Computed values

r²SCAN+rVV10 predicts that ZnIn2SnSb4 (space group I-42m, tetragonal) has a volume of the conventional unit cell (16 atoms) of 525.6 Å³.
LDA predicts that WMo2 (space group P-3m1, trigonal) has a volume of the conventional unit cell (Z = 1) of 45.50 Å³.
HSE12 predicts that Pb4Hg2Se4TeS (space group Cm, monoclinic) has a volume of the conventional unit cell of 821.5 Å³, a number of formula units Z of 2 and a volume per atom of 34.23 Å³.
r²SCAN predicts that PtCoCu2 (space group I-4m2, tetragonal) has a volume of the conventional unit cell of 100.1 Å³ and a number of atoms in the cell of 8.
r²SCAN predicts that LiMnOs3 (space group P-3m1) has a volume of the conventional unit cell of 287.6 Å³ and a number of formula units Z of 4.
r²SCAN predicts that AgPdV2S4 (space group P-3m1) has a volume of the conventional unit cell of 133.2 Å³ and a number of formula units Z of 1.
PW91 predicts that SnPbSe2 (space group P4/mmm) has a volume of the conventional unit cell (Z = 1) of 115.5 Å³.
PET-MAD-S 1.6 (machine-learned potential) predicts that Zr3Se2 (space group I4/mmm) has a volume of the conventional unit cell of 221.2 Å³ and a number of atoms in the cell of 10.
GGA-PBE gives Pb3HgSeTe3 (space group Amm2) a volume of the conventional unit cell (Z = 2) of 555.3 Å³.
r²SCAN+rVV10 gives H2SeBr6 (space group C2/c, monoclinic) a volume of the conventional unit cell of 974.5 Å³ and a number of atoms in the cell of 36.
r²SCAN predicts that In5GaAs2Sb4 (space group Pm, monoclinic) has a volume of the conventional unit cell of 309.5 Å³ and a number of atoms in the cell of 12.
MACE-MPA-0 (machine-learned potential) gives Fe4RhCo3 (space group P4/mmm) a volume of the conventional unit cell (8 atoms) of 97.75 Å³.
PET-MAD-S 1.6 (machine-learned potential) predicts that Li2Al2SeS3 (space group C2, monoclinic) has a volume of the conventional unit cell (16 atoms) of 330.6 Å³ and a volume per atom of 20.66 Å³.
HSE predicts that LiNb2O5 (space group Cmcm, orthorhombic) has a volume of the conventional unit cell (32 atoms) of 398.7 Å³.
r²SCAN+U predicts that CrWF6 (space group P2_1/m, monoclinic) has a volume of the conventional unit cell of 212.0 Å³ and a number of formula units Z of 2.
r²SCAN gives trivanadium silicide (space group I-42m, tetragonal) a volume of the conventional unit cell (Z = 8) of 421.9 Å³.
MACE-MPA-0 (machine-learned potential) predicts that Ga2PN (space group P-4m2) has a volume of the conventional unit cell (4 atoms) of 64.38 Å³.
r²SCAN+D3(BJ) predicts that RbNa2Bi (space group Fm-3m, cubic) has a volume of the conventional unit cell (Z = 4) of 495.9 Å³ and a volume per atom of 30.99 Å³.
GGA-PBEsol predicts that MgIr2In (space group P4/mmm, tetragonal) has a volume of the conventional unit cell (Z = 1) of 62.38 Å³.
r²SCAN gives Cu2ZnSnTe2Se2 (space group P1, triclinic) a volume of the conventional unit cell of 206.2 Å³ and a number of formula units Z of 1.
r²SCAN+rVV10 gives C22H17As (space group P2_1, monoclinic) a volume of the conventional unit cell (Z = 2) of 777.6 Å³ and a volume per atom of 9.720 Å³.
PBEsol+U+D3(BJ) gives Zn2BiSbO6 (space group R-3, rhombohedral) a volume of the conventional unit cell (hexagonal axes, Z = 3) of 387.5 Å³.
r²SCAN predicts that MoRh8 (space group I4/mmm, tetragonal) has a volume of the conventional unit cell (18 atoms) of 250.6 Å³.
PET-MAD-S 1.6 (machine-learned potential) gives Ge8SnSi (space group Cm, monoclinic) a volume of the conventional unit cell of 475.5 Å³ and a number of formula units Z of 2.
PET-MAD-S 1.6 (machine-learned potential) predicts that Be2SnSiAs4 (space group I-4, tetragonal) has a volume of the conventional unit cell of 329.0 Å³ and a number of formula units Z of 2.
r²SCAN predicts that EuGe2-type barium disilicide has a volume of the conventional unit cell of 76.49 Å³ and a number of formula units Z of 1.
r²SCAN+D3(BJ) gives tin monotelluride (space group Cmcm, orthorhombic) a volume of the conventional unit cell (8 atoms) of 304.1 Å³ and a volume per atom of 38.01 Å³.
r²SCAN predicts that TiVP2 (space group P-3m1, trigonal) has a volume of the conventional unit cell of 60.48 Å³ and a number of atoms in the cell of 4.
r²SCAN+rVV10 predicts that MoTcBr7 (space group P2_1/m, monoclinic) has a volume of the conventional unit cell (Z = 4) of 1034 Å³.
r²SCAN gives CuPd3O6 (space group Cmmm, orthorhombic) a volume of the conventional unit cell (20 atoms) of 218.6 Å³ and a volume per atom of 10.93 Å³.
r²SCAN predicts that NbNiIrAl (space group I-4m2) has a volume of the conventional unit cell of 114.4 Å³ and a number of formula units Z of 2.
AM05 predicts that H4FeO2Cl2 (space group C2/m) has a volume of the conventional unit cell of 217.1 Å³, a number of atoms in the cell of 18 and a volume per atom of 12.06 Å³.